Computed values

Task: estimate the r2SCAN meta-GGA result for CsRbNa2SeS (Amm2).
Answer: conventional cell volume 1474 Å³ and number of atoms in the cell 48

Q: What does GGA-PBEsol give for LuNiIn2 (Cmcm)?
A: The conventional cell volume (Z = 4) is 310.7 Å³.

Q: What does SevenNet-0 (machine-learned potential) give for AuGaSn2O6 (R3)?
A: The conventional cell volume (hexagonal axes) is 375.5 Å³ and the number of formula units Z is 3.

Task: estimate the MACE-MPA-0 (machine-learned potential) result for LuScZr2O7 (Imma).
Answer: conventional cell volume (Z = 4) 560.5 Å³

Task: estimate the r2SCAN meta-GGA result for MoAsP (C2/m).
Answer: conventional cell volume 191.3 Å³, number of atoms in the cell 12 and volume per atom 15.94 Å³

Task: estimate the r2SCAN meta-GGA result for MgIn8 (I4/mmm).
Answer: conventional cell volume (Z = 2) 459.2 Å³ and volume per atom 25.51 Å³

Task: estimate the SevenNet-0 (machine-learned potential) result for SnSi3 (Pmn2_1).
Answer: conventional cell volume 189.9 Å³ and number of formula units Z 2

Task: estimate the r²SCAN+SOC result for LaScAgGa (F-43m).
Answer: conventional cell volume (Z = 4) 379.5 Å³

Q: What does HSE06 hybrid DFT give for AgCuCdSiS4 (I-4)?
A: The conventional cell volume is 334.0 Å³, the number of formula units Z is 2 and the volume per atom is 20.87 Å³.

Task: estimate the PET-OMAD-S (machine-learned potential) result for Sn2Pb5Si (R3m).
Answer: conventional cell volume (hexagonal axes, Z = 3) 881.3 Å³ and volume per atom 36.72 Å³

Task: estimate the r²SCAN+rVV10 result for C7H9NO2S (P1).
Answer: conventional cell volume 375.0 Å³ and number of formula units Z 2

Task: estimate the r2SCAN meta-GGA result for ThZr2Fe9 (R-3m).
Answer: conventional cell volume (hexagonal axes) 540.4 Å³, number of formula units Z 3 and volume per atom 15.01 Å³

Task: estimate the GGA-PBE result for LuScAu2Sn2 (P-4m2).
Answer: conventional cell volume (6 atoms) 142.9 Å³

Q: What does r2SCAN meta-GGA give for CaCSbF (Pm)?
A: The conventional cell volume (Z = 16) is 1224 Å³.

Q: What does r2SCAN meta-GGA give for Sc2ZrTiAg8 (I4/mmm)?
A: The conventional cell volume is 438.0 Å³ and the number of formula units Z is 2.

Q: What does HSE06 hybrid DFT give for MgTeO4 (Cmmm)?
A: The conventional cell volume (12 atoms) is 133.4 Å³.

Q: What does PET-OMat-S (machine-learned potential) give for H6FeO3F3 (R3m) (remark: not the ground state; doubtful: it relaxed to a cell whose proportions differ from the given one's by over 8%)?
A: The conventional cell volume (hexagonal axes) is 413.4 Å³, the number of formula units Z is 3 and the volume per atom is 10.60 Å³.

Q: What does GGA-PBE give for Au3TlGe (P4mm)?
A: The conventional cell volume (Z = 1) is 116.2 Å³.

Q: What does SevenNet-l3i5 (machine-learned potential) give for Cs2ScAgF6 (Fm-3m)?
A: The conventional cell volume (Z = 4) is 759.8 Å³ and the volume per atom is 19.00 Å³.

Task: estimate the MACE-MPA-0 (machine-learned potential) result for Ag2CuAsO4 (P1).
Answer: conventional cell volume 115.0 Å³, number of atoms in the cell 8 and volume per atom 14.37 Å³

Q: What does r2SCAN meta-GGA give for AgNbO3 (P-62m)?
A: The conventional cell volume (20 atoms) is 285.2 Å³.

Task: estimate the PET-OMat-S (machine-learned potential) result for Pb4SSeTe2 (P2/m).
Answer: conventional cell volume 255.0 Å³, number of atoms in the cell 8 and volume per atom 31.88 Å³

Task: estimate the PET-OMat-S (machine-learned potential) result for Ta2Ti3CN4 (P-6m2).
Answer: conventional cell volume (10 atoms) 104.4 Å³

Task: estimate the MACE-MPA-0+D3(BJ) (machine-learned potential) result for LiBH8O7 (P-1).
Answer: conventional cell volume 267.5 Å³ and number of formula units Z 2

Q: What does r2SCAN meta-GGA give for LaPtSi3 (I4mm)?
A: The conventional cell volume is 183.9 Å³, the number of atoms in the cell is 10 and the volume per atom is 18.39 Å³.

Q: What does PET-MAD-S 1.6 (machine-learned potential) give for In4Al2P5Sb (Cm)?
A: The conventional cell volume (Z = 2) is 605.5 Å³.

Q: What does r2SCAN meta-GGA give for La2RuPd (Amm2)?
A: The conventional cell volume is 195.4 Å³ and the number of atoms in the cell is 8.

Q: What does r²SCAN+rVV10 give for Ta2V (I4/mmm)?
A: The conventional cell volume (6 atoms) is 98.15 Å³.

Task: estimate the GGA-PBEsol result for Ti2FePt (P4/mmm).
Answer: conventional cell volume (Z = 1) 55.03 Å³

Q: What does SevenNet-0 (machine-learned potential) give for HfGeO4 (P-4m2)?
A: The conventional cell volume (6 atoms) is 65.12 Å³.

Q: What does r²SCAN-L give for CdGeN2 (I-42d)?
A: The conventional cell volume is 212.2 Å³ and the number of formula units Z is 4.

Q: What does SOGGA11 give for Na2SrSiO4 (I-42m) (remark: doubtful: it relaxed to a cell whose proportions differ from the given one's by over 8%)?
A: The conventional cell volume is 240.2 Å³ and the number of formula units Z is 2.